DFT results

Q: What does DFT (r2SCAN) give for Sr2CaLaPt in P4/mmm?
A: The number of 5d electrons per lanthanum atom in filled states is 2.4, the centroid of the occupied La 5d PDOS (E_F = 0) is -1.64 eV, the number of 4f electrons per lanthanum atom in filled states is 0.2, the centroid of the occupied La 4f PDOS (E_F = 0) is -2.65 eV, the number of 5d electrons per platinum atom in filled states is 9.2 and the centroid of the occupied Pt 5d PDOS (E_F = 0) is -3.59 eV.

Q: What does optB88-vdW give for NiCuAl2 in P4/mmm (+2% biaxial strain in the (001) plane)?
A: The theoretical E_g is 0.00 eV.

Q: What does r2SCAN+rVV10 give for Sn5S2Br6 in #12?
A: The average Bader charge of Sn is 1.15 e, the average Bader charge of S is -1.00 e and the average Bader charge of Br is -0.63 e.

Q: What does DFT (r2SCAN) give for ScBS3 in #12?
A: The average volume per atom is 16.6 Å³ per atom.

Q: What does DFT (r2SCAN) give for YSc2InO in #123?
A: The imaginary dielectric function ε_2 (interband only) at 0.5 eV is 2.3, the imaginary dielectric function ε_2 (interband only) at 0.75 eV is 16, the imaginary dielectric function ε_2 (interband only) at 1 eV is 16, the imaginary dielectric function ε_2 (interband only) at 1.25 eV is 18, the imaginary dielectric function ε_2 (interband only) at 1.5 eV is 24 and the imaginary dielectric function ε_2 (interband only) at 2 eV is 19.

Task: estimate the DFT (r2SCAN) result for Rh2Cu3 in R-3m (+1% biaxial strain in the (0001) plane).
Answer: lowest optical phonon frequency at Γ (imaginary shown as negative) 71.54 cm^-1

Q: What does DFT-LDA give for rock salt InSb (external pressure of 1 GPa)?
A: The bulk modulus K is 67 GPa.
Experimentally, InSb (zincblende, F-43m) at ambient pressure has a bulk modulus of 47 GPa.

Task: estimate the hybrid DFT (HSE06) result for TlYTe2 in #166.
Answer: theoretical E_g 1.01 eV